Computed values

crystal & space group & case & method & remark & result \\
\hline
Ca2Pd3 & Immm & - & DFT-r2SCAN & metallic, and in good metals electrons carry most of the heat & electronic contribution to the thermal conductivity at room temperature (Wiedemann–Franz law) 68 W/(m K); Pugh's ratio B/G 2.88; speed of longitudinal sound waves 4.28 km/s; transverse wave speed c$_T$ 2.08 km/s; mean sound velocity v$_m$ 2.34 km/s; Debye temperature θ$_D$ 253 K; glass limit of κ$_{lat}$ 0.62 W/(m K) \\
Al$_5$Ni$_4$Co & No. 123 & - & DFT-r2SCAN & metallic, and in good metals electrons carry most of the heat & electronic contribution to the thermal conductivity at room temperature (Wiedemann–Franz law) 95 W/(m K); Pugh's ratio B/G 1.91; speed of longitudinal sound waves 7.04 km/s; transverse wave speed c$_T$ 3.91 km/s; mean sound velocity v$_m$ 4.35 km/s; Debye temperature θ$_D$ 571 K; glass limit of κ$_{lat}$ 1.6 W/(m K) \\
AlPtCaBa & No. 160 & - & r²SCAN+rVV10 & metallic, and in good metals electrons carry most of the heat & κ$_e$ at room temperature (Wiedemann–Franz, r2SCAN) 9.6 W/(m K); Pugh's ratio B/G 4.85; speed of longitudinal sound waves 2.53 km/s; transverse wave speed c$_T$ 1.02 km/s; mean sound velocity v$_m$ 1.15 km/s; Debye temperature θ$_D$ 107 K; glass limit of κ$_{lat}$ 0.25 W/(m K) \\
SrNbO3 & Pnma & at 300 K & DFT-r2SCAN & metallic, and in good metals electrons carry most of the heat; the lattice part leaves out scattering by electrons, so may be too high & electronic contribution to the thermal conductivity at room temperature (Wiedemann–Franz law) 67 W/(m K); lattice thermal conductivity 4.7 W/(m K); phonon thermal conductivity of the isotopically pure crystal 4.7 W/(m K); lattice contribution to the thermal conductivity with 100 nm grains 4.0 W/(m K); lattice contribution to the thermal diffusivity 1.8 mm²/s; constant-volume heat capacity 2.56 MJ/(m³ K); C$_v$-weighted anharmonic phonon linewidth as % of frequency 2.3 \\
InCu$_7$ & No. 225 & - & DFT-r2SCAN & metallic, and in good metals electrons carry most of the heat & electronic contribution to the thermal conductivity at room temperature (Wiedemann–Franz law) 190 W/(m K); Pugh's ratio B/G 2.87; speed of longitudinal sound waves 4.77 km/s; transverse wave speed c$_T$ 2.32 km/s; mean sound velocity v$_m$ 2.61 km/s; Debye temperature θ$_D$ 333 K; glass limit of κ$_{lat}$ 0.96 W/(m K) \\
AlZnSrBa & No. 160 & - & r²SCAN+rVV10 & metallic, and in good metals electrons carry most of the heat & κ$_e$ at room temperature (Wiedemann–Franz, r2SCAN) 7.4 W/(m K); Pugh's ratio B/G 1.65; speed of longitudinal sound waves 2.93 km/s; transverse wave speed c$_T$ 1.70 km/s; mean sound velocity v$_m$ 1.88 km/s; Debye temperature θ$_D$ 168 K; glass limit of κ$_{lat}$ 0.31 W/(m K) \\
RhYGe$_2$ & No. 71 & - & DFT-r2SCAN & metallic, and in good metals electrons carry most of the heat & electronic contribution to the thermal conductivity at room temperature (Wiedemann–Franz law) 20 W/(m K); Pugh's ratio B/G 2.24; speed of longitudinal sound waves 5.12 km/s; transverse wave speed c$_T$ 2.71 km/s; mean sound velocity v$_m$ 3.03 km/s; Debye temperature θ$_D$ 339 K; glass limit of κ$_{lat}$ 0.83 W/(m K) \\
Y4SiSeS2 & P2/m & - & DFT-r2SCAN & metallic, and in good metals electrons carry most of the heat & electronic contribution to the thermal conductivity at room temperature (Wiedemann–Franz law) 33 W/(m K); Pugh's ratio B/G 1.53; speed of longitudinal sound waves 5.71 km/s; transverse wave speed c$_T$ 3.37 km/s; mean sound velocity v$_m$ 3.74 km/s; Debye temperature θ$_D$ 392 K; glass limit of κ$_{lat}$ 0.86 W/(m K) \\
Ti$_4$InN$_3$ & No. 194 & - & DFT-r2SCAN & metallic, and in good metals electrons carry most of the heat & electronic contribution to the thermal conductivity at room temperature (Wiedemann–Franz law) 11 W/(m K); Pugh's ratio B/G 1.42; speed of longitudinal sound waves 8.03 km/s; transverse wave speed c$_T$ 4.84 km/s; mean sound velocity v$_m$ 5.35 km/s; Debye temperature θ$_D$ 700 K; glass limit of κ$_{lat}$ 1.9 W/(m K) \\
Sc$_2$S & No. 129 & - & DFT-r2SCAN & metallic, and in good metals electrons carry most of the heat & electronic contribution to the thermal conductivity at room temperature (Wiedemann–Franz law) 11 W/(m K); Pugh's ratio B/G 1.58; speed of longitudinal sound waves 6.67 km/s; transverse wave speed c$_T$ 3.91 km/s; mean sound velocity v$_m$ 4.34 km/s; Debye temperature θ$_D$ 471 K; glass limit of κ$_{lat}$ 1.1 W/(m K) \\
Mg$_2$LaCa & No. 225 & - & DFT-r2SCAN & metallic, and in good metals electrons carry most of the heat & electronic contribution to the thermal conductivity at room temperature (Wiedemann–Franz law) 18 W/(m K); Pugh's ratio B/G 1.61; speed of longitudinal sound waves 4.33 km/s; transverse wave speed c$_T$ 2.52 km/s; mean sound velocity v$_m$ 2.80 km/s; Debye temperature θ$_D$ 264 K; glass limit of κ$_{lat}$ 0.52 W/(m K) \\
A15 V$_3$Sb & - & - & DFT-r2SCAN & metallic, and in good metals electrons carry most of the heat & electronic contribution to the thermal conductivity at room temperature (Wiedemann–Franz law) 5.9 W/(m K); Pugh's ratio B/G 2.17; speed of longitudinal sound waves 6.26 km/s; transverse wave speed c$_T$ 3.34 km/s; mean sound velocity v$_m$ 3.73 km/s; Debye temperature θ$_D$ 453 K; glass limit of κ$_{lat}$ 1.2 W/(m K) \\
Sc2NiZn3 & R-3m & - & DFT-r2SCAN & metallic, and in good metals electrons carry most of the heat & electronic contribution to the thermal conductivity at room temperature (Wiedemann–Franz law) 29 W/(m K); Pugh's ratio B/G 1.83; speed of longitudinal sound waves 5.48 km/s; transverse wave speed c$_T$ 3.08 km/s; mean sound velocity v$_m$ 3.43 km/s; Debye temperature θ$_D$ 408 K; glass limit of κ$_{lat}$ 1.0 W/(m K) \\
Cu$_3$RhMg$_4$ & No. 123 & - & DFT-r2SCAN & metallic, and in good metals electrons carry most of the heat & electronic contribution to the thermal conductivity at room temperature (Wiedemann–Franz law) 91 W/(m K); Pugh's ratio B/G 2.59; speed of longitudinal sound waves 4.96 km/s; transverse wave speed c$_T$ 2.50 km/s; mean sound velocity v$_m$ 2.81 km/s; Debye temperature θ$_D$ 339 K; glass limit of κ$_{lat}$ 0.91 W/(m K) \\
AlTaHf$_2$B$_8$ & No. 191 & - & DFT-r2SCAN & metallic, and in good metals electrons carry most of the heat & electronic contribution to the thermal conductivity at room temperature (Wiedemann–Franz law) 53 W/(m K); Pugh's ratio B/G 1.36; speed of longitudinal sound waves 7.10 km/s; transverse wave speed c$_T$ 4.32 km/s; mean sound velocity v$_m$ 4.77 km/s; Debye temperature θ$_D$ 675 K; glass limit of κ$_{lat}$ 2.0 W/(m K) \\
MoW$_3$ & No. 139 & - & DFT-r2SCAN & metallic, and in good metals electrons carry most of the heat & electronic contribution to the thermal conductivity at room temperature (Wiedemann–Franz law) 130 W/(m K); Pugh's ratio B/G 2.04; speed of longitudinal sound waves 5.48 km/s; transverse wave speed c$_T$ 2.98 km/s; mean sound velocity v$_m$ 3.33 km/s; Debye temperature θ$_D$ 394 K; glass limit of κ$_{lat}$ 1.0 W/(m K) \\
CaRh2B2 & Fddd & at 300 K & DFT-r2SCAN & metallic, and in good metals electrons carry most of the heat; the lattice part leaves out scattering by electrons, so may be too high & electronic contribution to the thermal conductivity at room temperature (Wiedemann–Franz law) 19 W/(m K); lattice thermal conductivity 14 W/(m K); phonon thermal conductivity of the isotopically pure crystal 14 W/(m K); lattice contribution to the thermal conductivity with 100 nm grains 8.5 W/(m K); lattice contribution to the thermal diffusivity 5.9 mm²/s; constant-volume heat capacity 2.34 MJ/(m³ K); C$_v$-weighted anharmonic phonon linewidth as % of frequency 1.1 \\
La2Ni2Ir & Immm & - & DFT-r2SCAN & metallic, and in good metals electrons carry most of the heat & electronic contribution to the thermal conductivity at room temperature (Wiedemann–Franz law) 8.1 W/(m K); Pugh's ratio B/G 6.41; speed of longitudinal sound waves 3.49 km/s; transverse wave speed c$_T$ 1.26 km/s; mean sound velocity v$_m$ 1.43 km/s; Debye temperature θ$_D$ 157 K; glass limit of κ$_{lat}$ 0.46 W/(m K) \\
Sc$_3$GeN$_2$ & No. 194 & - & DFT-r2SCAN & metallic, and in good metals electrons carry most of the heat & electronic contribution to the thermal conductivity at room temperature (Wiedemann–Franz law) 22 W/(m K); Pugh's ratio B/G 1.38; speed of longitudinal sound waves 7.96 km/s; transverse wave speed c$_T$ 4.83 km/s; mean sound velocity v$_m$ 5.34 km/s; Debye temperature θ$_D$ 659 K; glass limit of κ$_{lat}$ 1.7 W/(m K) \\
Cu$_5$Rh & No. 155 & - & DFT-r2SCAN & metallic, and in good metals electrons carry most of the heat & electronic contribution to the thermal conductivity at room temperature (Wiedemann–Franz law) 110 W/(m K); Pugh's ratio B/G 3.22; speed of longitudinal sound waves 5.08 km/s; transverse wave speed c$_T$ 2.38 km/s; mean sound velocity v$_m$ 2.68 km/s; Debye temperature θ$_D$ 349 K; glass limit of κ$_{lat}$ 1.0 W/(m K) \\
NiLaGe$_2$ & No. 63 & - & DFT-r2SCAN & metallic, and in good metals electrons carry most of the heat & electronic contribution to the thermal conductivity at room temperature (Wiedemann–Franz law) 29 W/(m K); Pugh's ratio B/G 1.80; speed of longitudinal sound waves 4.88 km/s; transverse wave speed c$_T$ 2.76 km/s; mean sound velocity v$_m$ 3.07 km/s; Debye temperature θ$_D$ 340 K; glass limit of κ$_{lat}$ 0.80 W/(m K) \\
RuMoHf$_2$ & No. 123 & - & DFT-r2SCAN & metallic, and in good metals electrons carry most of the heat & electronic contribution to the thermal conductivity at room temperature (Wiedemann–Franz law) 64 W/(m K); Pugh's ratio B/G 2.29; speed of longitudinal sound waves 4.75 km/s; transverse wave speed c$_T$ 2.50 km/s; mean sound velocity v$_m$ 2.79 km/s; Debye temperature θ$_D$ 320 K; glass limit of κ$_{lat}$ 0.81 W/(m K) \\
IrO2 & P42/mnm & - & DFT-r2SCAN & metallic, and in good metals electrons carry most of the heat & electronic contribution to the thermal conductivity at room temperature (Wiedemann–Franz law) 85 W/(m K); Pugh's ratio B/G 2.76; speed of longitudinal sound waves 6.16 km/s; transverse wave speed c$_T$ 3.05 km/s; mean sound velocity v$_m$ 3.42 km/s; Debye temperature θ$_D$ 463 K; glass limit of κ$_{lat}$ 1.4 W/(m K) \\
MoW$_4$Ta$_2$ & No. 166 & - & DFT-r2SCAN & metallic, and in good metals electrons carry most of the heat & electronic contribution to the thermal conductivity at room temperature (Wiedemann–Franz law) 140 W/(m K); Pugh's ratio B/G 2.26; speed of longitudinal sound waves 5.07 km/s; transverse wave speed c$_T$ 2.68 km/s; mean sound velocity v$_m$ 2.99 km/s; Debye temperature θ$_D$ 351 K; glass limit of κ$_{lat}$ 0.90 W/(m K) \\
Ga$_4$Rh$_3$Ru & No. 123 & - & DFT-r2SCAN & metallic, and in good metals electrons carry most of the heat & electronic contribution to the thermal conductivity at room temperature (Wiedemann–Franz law) 72 W/(m K); Pugh's ratio B/G 2.25; speed of longitudinal sound waves 5.69 km/s; transverse wave speed c$_T$ 3.01 km/s; mean sound velocity v$_m$ 3.36 km/s; Debye temperature θ$_D$ 420 K; glass limit of κ$_{lat}$ 1.1 W/(m K) \\
HfCuGe2 & P4/nmm & - & DFT-r2SCAN & metallic, and in good metals electrons carry most of the heat & electronic contribution to the thermal conductivity at room temperature (Wiedemann–Franz law) 34 W/(m K); Pugh's ratio B/G 1.70; speed of longitudinal sound waves 4.85 km/s; transverse wave speed c$_T$ 2.78 km/s; mean sound velocity v$_m$ 3.09 km/s; Debye temperature θ$_D$ 364 K; glass limit of κ$_{lat}$ 0.91 W/(m K) \\
Mo$_3$Nb$_2$Ta & No. 123 & - & DFT-r2SCAN & metallic, and in good metals electrons carry most of the heat & electronic contribution to the thermal conductivity at room temperature (Wiedemann–Franz law) 150 W/(m K); Pugh's ratio B/G 2.97; speed of longitudinal sound waves 5.55 km/s; transverse wave speed c$_T$ 2.68 km/s; mean sound velocity v$_m$ 3.01 km/s; Debye temperature θ$_D$ 351 K; glass limit of κ$_{lat}$ 0.93 W/(m K) \\
Pt$_5$La$_7$ & No. 12 & - & DFT-r2SCAN & metallic, and in good metals electrons carry most of the heat & electronic contribution to the thermal conductivity at room temperature (Wiedemann–Franz law) 6.0 W/(m K); Pugh's ratio B/G 3.92; speed of longitudinal sound waves 2.93 km/s; transverse wave speed c$_T$ 1.28 km/s; mean sound velocity v$_m$ 1.44 km/s; Debye temperature θ$_D$ 138 K; glass limit of κ$_{lat}$ 0.32 W/(m K) \\
CuPtPdHf & No. 119 & - & DFT-r2SCAN & metallic, and in good metals electrons carry most of the heat & electronic thermal conductivity at room temperature from the Wiedemann–Franz law (PBEsol) 76 W/(m K); Pugh's ratio B/G 2.62; speed of longitudinal sound waves 4.51 km/s; transverse wave speed c$_T$ 2.27 km/s; mean sound velocity v$_m$ 2.55 km/s; Debye temperature θ$_D$ 305 K; glass limit of κ$_{lat}$ 0.82 W/(m K) \\
HfCuGaAl & Pmmm & - & DFT-r2SCAN & metallic, and in good metals electrons carry most of the heat & electronic contribution to the thermal conductivity at room temperature (Wiedemann–Franz law) 57 W/(m K); Pugh's ratio B/G 1.62; speed of longitudinal sound waves 5.09 km/s; transverse wave speed c$_T$ 2.96 km/s; mean sound velocity v$_m$ 3.29 km/s; Debye temperature θ$_D$ 391 K; glass limit of κ$_{lat}$ 0.98 W/(m K) \\
Nb7W & I4/mmm & - & DFT-r2SCAN & metallic, and in good metals electrons carry most of the heat & electronic thermal conductivity at room temperature from the Wiedemann–Franz law (PBEsol) 47 W/(m K); Pugh's ratio B/G 6.48; speed of longitudinal sound waves 4.82 km/s; transverse wave speed c$_T$ 1.72 km/s; mean sound velocity v$_m$ 1.96 km/s; Debye temperature θ$_D$ 224 K; glass limit of κ$_{lat}$ 0.68 W/(m K) \\
SrAu3Ge & P4/nmm & - & DFT-r2SCAN & metallic, and in good metals electrons carry most of the heat & electronic contribution to the thermal conductivity at room temperature (Wiedemann–Franz law) 13 W/(m K); Pugh's ratio B/G 3.45; speed of longitudinal sound waves 3.15 km/s; transverse wave speed c$_T$ 1.44 km/s; mean sound velocity v$_m$ 1.62 km/s; Debye temperature θ$_D$ 172 K; glass limit of κ$_{lat}$ 0.43 W/(m K) \\